Calculated properties

Task: estimate the PBEsol, quasi-harmonic to first order, at constant pressure, with the electrons' part, if any result for β-Ga2O3 (space group C2/m, no. 12).
Answer: Cp at room temperature (PBEsol) 94.0 J/(mol K)
Measurements on Ga2O3 (C2/m) find a heat capacity of 92.05 J/(mol K) (β, 300.79 K, corrected for impurities).

Q: What does DFT (r2SCAN) give for α-Sn (space group Fd-3m)?
A: The vib. entropy (50 K) is 8.1 J/(mol K), the vib. entropy (100 K) is 18.7 J/(mol K), the vib. entropy (200 K) is 33.5 J/(mol K), the vib. entropy (298 K) is 42.9 J/(mol K), the vib. entropy (600 K) is 60.0 J/(mol K) and the vib. entropy (1000 K) is 72.7 J/(mol K).
Experimentally, Sn (Fd-3m) has a standard entropy of 10.55 cal/(mol K) (α (grey tin)).

Q: What does PBEsol+DMFT give for GaMo2C MAX phase ([0001] axis strained uniaxially by -0.8%)?
A: The Sommerfeld coefficient γ is 5.812 mJ/(mol K²).

Task: estimate the DFT (r2SCAN) result for Ir3RuO8 (space group Immm, no. 71).
Answer: energy above the hull (EAH) 0.0 meV per atom, crystal binding energy relative to isolated atoms 5.22 eV atom⁻¹, D(EF) 0.42 per eV per atom, γ_bare 11.9 mJ/(mol K²), theoretical density 10.55 g/cm³ and formation energy E_f calculated with spin–orbit coupling (SOC) -1.042 eV atom⁻¹

Q: What does PBEsol+DMFT give for CoFe3VZr (space group R3m, no. 160) (constrained to the ZrNbFe3Co lattice)?
A: The Sommerfeld coefficient γ is 45.456 mJ/(mol K²).

Q: What does DFT-PBEsol give for ordered In0.75Al0.25Sb (space group I-42m, no. 121)?
A: The min. optical phonon freq. at Γ (imag. as negative) is 39.46 cm^-1, the Cp(300 K) is 47.78 J/(mol K) and the entropy at 298.15 K is 83.64 J/(mol K).

Q: What does DFT (r2SCAN) give for SnPd3Ca2 (space group R-3m, no. 166)?
A: The energy above the hull (EAH) is 0.0 meV per atom, the crystal binding energy relative to isolated atoms is 4.09 eV atom⁻¹, the D(EF) is 0.26 per eV per atom, the γ_bare is 3.66 mJ/(mol K²), the theoretical density is 7.07 g/cm³ and the formation energy E_f calculated with spin–orbit coupling (SOC) is -0.802 eV atom⁻¹.

Task: estimate the DFT (r2SCAN) result for a-Zr-W-Cu-Si (14 at.% W, 12 at.% Cu and 9 at.% Si, balance Zr) (remark: a learned potential made the glass).
Answer: total DOS at the Fermi level 0.89 per eV per atom and bare Sommerfeld coefficient 2.5 ×10⁻⁴ k_B/K per atom

Q: What does DFT (r2SCAN) give for Fe3Mn2V4 (space group P-3m1, no. 164)?
A: The energy above the hull (EAH) is 40 meV per atom, the crystal binding energy relative to isolated atoms is 4.47 eV atom⁻¹, the D(EF) is 0.46 per eV per atom, the γ_bare is 9.90 mJ/(mol K²) and the theoretical density is 6.89 g/cm³.

Task: estimate the a learned potential, harmonic, on a structure that the potential relaxed and DFT didn't result for CuK2As (space group Cmcm, no. 63).
Answer: ω_upper/ω_lower of the lowest phonon gap (MLIP, 1 if none) 1.26, ZPE (MLIP) 22.3 meV per atom and vibrational entropy at 298 K from a machine-learning potential 167.2 J/(mol K)

Q: What does PBEsol+DMFT give for GaNiMg2O6 (space group R3, no. 146) (+1% biaxial strain in (0001), no Poisson relaxation)?
A: The Sommerfeld coefficient γ is 8.20 mJ/(mol K²).

Q: What does r2SCAN+rVV10 give for YBa2GeTe5 (space group Cmc21, no. 36)?
A: The energy above the hull (EAH) is 28 meV per atom, the crystal binding energy relative to isolated atoms is 4.26 eV atom⁻¹, the D(EF) is 0.07 per eV per atom, the γ_bare is 1.35 mJ/(mol K²), the theoretical density is 5.55 g/cm³ and the formation energy E_f calculated with spin–orbit coupling (SOC) is -1.433 eV atom⁻¹.

Task: estimate the DFT (r2SCAN) result for Al2V3Ti (space group P4/nmm, no. 129).
Answer: energy above the hull (EAH) 85 meV per atom, crystal binding energy relative to isolated atoms 4.56 eV atom⁻¹, D(EF) 0.52 per eV per atom, γ_bare 7.38 mJ/(mol K²) and theoretical density 4.67 g/cm³

Task: estimate the a learned potential, harmonic, at constant volume, on a structure that the potential relaxed and DFT didn't result for Ta2FeO6 (space group P42/mnm, no. 136).
Answer: harmonic heat capacity at 298 K by a learned potential 170.1 J/(mol K)

Task: estimate the DFT (r2SCAN) result for SrMg3C4O12 (space group R32, no. 155).
Answer: constant-volume heat capacity (Cv, 50 K) 40 J/(mol K), constant-volume heat capacity (Cv, 100 K) 126 J/(mol K), constant-volume heat capacity (Cv, 200 K) 240 J/(mol K), constant-volume heat capacity (Cv, 298 K) 306 J/(mol K), constant-volume heat capacity (Cv, 600 K) 410 J/(mol K) and constant-volume heat capacity (Cv, 1000 K) 458 J/(mol K)

Task: estimate the PBEsol+DMFT result for MoFeB2 (space group Amm2, no. 38).
Answer: Sommerfeld coefficient γ 33.560 mJ/(mol K²)

Task: estimate the DFT (r2SCAN) result for BaLaMg4 (space group F-43m).
Answer: energy above the hull (EAH) 38 meV per atom, crystal binding energy relative to isolated atoms 2.22 eV atom⁻¹, D(EF) 0.81 per eV per atom, γ_bare 11.46 mJ/(mol K²) and theoretical density 3.34 g/cm³

Task: estimate the DFT (r2SCAN) result for RhMgSc3 (space group C2/m, no. 12).
Answer: energy above the hull (EAH) 40 meV per atom, crystal binding energy relative to isolated atoms 4.27 eV atom⁻¹, D(EF) 0.66 per eV per atom, γ_bare 7.80 mJ/(mol K²) and theoretical density 4.14 g/cm³

Task: estimate the DFT (r2SCAN) result for In3Mg2Li (space group Cmmm, no. 65).
Answer: energy above the hull (EAH) 10 meV per atom, crystal binding energy relative to isolated atoms 2.24 eV atom⁻¹, D(EF) 0.32 per eV per atom, γ_bare 4.56 mJ/(mol K²) and theoretical density 5.06 g/cm³

Q: What does DFT (r2SCAN) give for CaRhSn (space group P-62m)?
A: The energy above the hull (EAH) is 72 meV per atom, the crystal binding energy relative to isolated atoms is 4.27 eV atom⁻¹, the D(EF) is 0.47 per eV per atom, the γ_bare is 3.30 mJ/(mol K²), the theoretical density is 6.76 g/cm³ and the formation energy E_f calculated with spin–orbit coupling (SOC) is -0.677 eV atom⁻¹.

Task: estimate the a learned potential, harmonic, at constant volume, without any electrons' part, on a structure that the potential relaxed and DFT didn't result for LaBiO3 (space group R3c).
Answer: harmonic heat capacity at 298 K by a learned potential 106.5 J/(mol K)

Task: estimate the r2SCAN+rVV10 result for Zr2TiS6 (space group C2/m).
Answer: vib. entropy (50 K) 23.4 J/(mol K), vib. entropy (100 K) 72.9 J/(mol K), vib. entropy (200 K) 174.6 J/(mol K), vib. entropy (298 K) 250.2 J/(mol K), vib. entropy (600 K) 398.7 J/(mol K) and vib. entropy (1000 K) 511.2 J/(mol K)

Task: estimate the r2SCAN, harmonic, at constant volume result for Ta2O5 (space group C2/c, no. 15).
Answer: Cv (r2SCAN, harmonic, T = 298 K) 133.0 J/(mol K)
Experiment gives Ta2O5 (phase not stated) a heat capacity of 135 J/(mol K) (300 K, crystalline material).

Q: What does PBEsol+DMFT give for Mo4CuGa (space group I422) (on the lattice of Ta4CuGa)?
A: The Sommerfeld coefficient γ is 9.594 mJ/(mol K²).

Task: estimate the PBEsol+DMFT result for GaRhLa(100) (space group P4/nmm, no. 129) (6.4 Å thick).
Answer: Sommerfeld coefficient γ 5.610 mJ/(mol K²)

Task: estimate the PBEsol+DMFT result for NiPd2CuSn4 (space group C2/m).
Answer: Sommerfeld coefficient γ 8.472 mJ/(mol K²)

Task: estimate the r2SCAN+DMFT at 600 K with a fixed double counting result for BiNi2Lu5 (space group I4/mcm, no. 140).
Answer: relative DMFT spectral weight of the magnetic ions at the poorer gap edge (taken as 0 for no gap or a gap set by a wide band) 0.00 % and electronic heat capacity coefficient by DMFT 18.88 mJ/(mol K²)

Task: estimate the DFT (r2SCAN) result for V3S4 (space group C2/m).
Answer: constant-volume heat capacity (Cv, 50 K) 18.9 J/(mol K), constant-volume heat capacity (Cv, 100 K) 70.0 J/(mol K), constant-volume heat capacity (Cv, 200 K) 131.6 J/(mol K), constant-volume heat capacity (Cv, 298 K) 152.6 J/(mol K), constant-volume heat capacity (Cv, 600 K) 168.7 J/(mol K) and constant-volume heat capacity (Cv, 1000 K) 172.2 J/(mol K)

Q: What does DFT (r2SCAN) give for Zn4Y3Sr (space group P4/mmm, no. 123)?
A: The energy above the hull (EAH) is 68 meV per atom, the crystal binding energy relative to isolated atoms is 2.80 eV atom⁻¹, the D(EF) is 0.75 per eV per atom, the γ_bare is 14.08 mJ/(mol K²) and the theoretical density is 5.33 g/cm³.

Q: What does DFT (r2SCAN) give for Co2La (space group R3m, no. 160)?
A: The energy above the hull (EAH) is 117 meV per atom, the crystal binding energy relative to isolated atoms is 4.39 eV atom⁻¹, the D(EF) is 0.57 per eV per atom, the γ_bare is 4.05 mJ/(mol K²) and the theoretical density is 8.48 g/cm³.

Task: estimate the DFT (r2SCAN) result for GaMo5Ta6 (space group Immm, no. 71).
Answer: energy above the hull (EAH) 34 meV per atom, crystal binding energy relative to isolated atoms 6.76 eV atom⁻¹, D(EF) 0.57 per eV per atom, γ_bare 16.2 mJ/(mol K²), theoretical density 13.6 g/cm³ and formation energy E_f calculated with spin–orbit coupling (SOC) -0.207 eV atom⁻¹

Q: What does DFT (r2SCAN) give for GaZnNb (space group Amm2, no. 38)?
A: The energy above the hull (EAH) is 15 meV per atom, the crystal binding energy relative to isolated atoms is 3.92 eV atom⁻¹, the D(EF) is 0.23 per eV per atom, the γ_bare is 1.62 mJ/(mol K²) and the theoretical density is 8.41 g/cm³.